Calculated properties

Y3Pd2PtIn3 (P-62m) by r2SCAN -> first-neighbor distance r(Pt–In) 2.78 angstrom, first-neighbor distance r(Pd–In) 2.87 angstrom, first-neighbor distance r(Y–Pd) 3.03 angstrom
ScCoP (scandium cobalt phosphide) (P-62m, No. 189) by r2SCAN -> first-neighbor distance r(Co–P) 2.37 angstrom, first-neighbor distance r(Sc–P) 2.59 angstrom
BaGeSi (P2₁3, No. 198) by r2SCAN -> first-neighbor distance r(Ge–Si) 2.50 angstrom, first-neighbor distance r(Ba–Si) 3.40 angstrom
BaCa(BO₃)F (Cm, No. 8) by r2SCAN -> first-neighbor distance r(B–O) 1.38 angstrom, first-neighbor distance r(Ca–F) 2.20 angstrom, first-neighbor distance r(Ba–O) 2.68 angstrom, first-neighbor distance r(Ba–F) 2.72 angstrom